DFT results

At the r²SCAN level, barium molybdenum sulfide (Ba3MoS6) [P21/c] shows a volume of the conventional unit cell (Z = 4) of 1169 Å³.

At the SevenNet-l3i5 (machine-learned potential) level, HfN [P63/mmc] shows a volume of the conventional unit cell of 46.77 Å³, a number of atoms in the cell of 4 and a volume per atom of 11.69 Å³.

At the GGA-PBEsol level, Ge2IrLaSi [I4mm] shows a volume of the conventional unit cell of 189.4 Å³ and a number of formula units Z of 2.

According to r2SCAN+rVV10, F3Mg3N [Pm-3m] has a volume of the conventional unit cell of 73.78 Å³ and a number of formula units Z of 1.

According to HSE, hafnium selenide (Hf5Se4) [I4/m] has a volume of the conventional unit cell of 381.6 Å³ and a number of atoms in the cell of 18.

According to r2SCAN+rVV10, Ta3TeI7 [P3m1] has a volume of the conventional unit cell (Z = 1) of 352.3 Å³.

At the MACE-MPA-0 (machine-learned potential) level, GaInMgO6Si [R3] shows a volume of the conventional unit cell (hexagonal axes, 30 atoms) of 306.0 Å³ and a volume per atom of 10.20 Å³.

According to MACE-MPA-0 (machine-learned potential), silver cadmium gallium oxide (AgCd2GaO4) [P2/m] has a volume of the conventional unit cell of 103.1 Å³ and a number of atoms in the cell of 8.

At the r²SCAN level, manganese iron nitride (MnFe3N4) [P-43m] shows a volume of the conventional unit cell (Z = 1) of 86.96 Å³.

At the r2SCAN+SOC level, lithium silver mercury bromide (LiAgHgBr4) [I-4] shows a volume of the conventional unit cell (14 atoms) of 428.0 Å³ and a volume per atom of 30.57 Å³.

According to HSEsol, Ni [Fm-3m] has a volume of the conventional unit cell (4 atoms) of 41.44 Å³ and a volume per atom of 10.36 Å³.

At the r²SCAN level, Hf6CoGa2 intermetallic [P-62m] shows a volume of the conventional unit cell (9 atoms) of 171.7 Å³.

At the vdW-DF-cx level, hafnium zirconium tin carbide (HfZrSnC) [P-3m1] shows a volume of the conventional unit cell (8 atoms) of 140.1 Å³ and a volume per atom of 17.51 Å³.

At the MACE-MPA-0 (machine-learned potential) level, GdOPZn [R-3m] shows a volume of the conventional unit cell (hexagonal axes) of 410.9 Å³ and a number of formula units Z of 6.

According to GGA-PBEsol, rhodium cobalt selenide (Rh2CoSe6) [C2/m] has a volume of the conventional unit cell of 321.6 Å³ and a number of atoms in the cell of 18.

According to r²SCAN, ScZr5 intermetallic [P-62m] has a volume of the conventional unit cell (Z = 1) of 141.2 Å³.

At the r²SCAN level, Al3CN3Si [P3m1] shows a volume of the conventional unit cell (Z = 1) of 83.04 Å³.

At the GGA-PBEsol level, Hg2Zr4N3 [R-3m] shows a volume of the conventional unit cell (hexagonal axes) of 416.1 Å³ and a number of formula units Z of 3.

According to PET-MAD-S 1.6 (machine-learned potential), indium aluminum gallium nitride (InAl3Ga2N6) [Pm] has a volume of the conventional unit cell (Z = 1) of 138.3 Å³.

At the PET-OMat-S (machine-learned potential) level, titanium nickel germanide (TiNi4Ge5) [P4/mmm] shows a volume of the conventional unit cell of 137.0 Å³ and a number of formula units Z of 1.

According to LDA, LiSrBi [P4/nmm] has a volume of the conventional unit cell (Z = 2) of 164.8 Å³.

According to LDA, As2Ge2O5 [P-3m1] has a volume of the conventional unit cell (9 atoms) of 113.1 Å³.

According to GGA-PBE, lithium strontium magnesium oxide (Li2Sr2Mg2O5) [P-3m1] has a volume of the conventional unit cell (Z = 1) of 132.6 Å³.

According to r²SCAN, yttrium ruthenium oxide (Y2RuO5) [P21/c] has a volume of the conventional unit cell of 376.0 Å³, a number of formula units Z of 4 and a volume per atom of 11.75 Å³.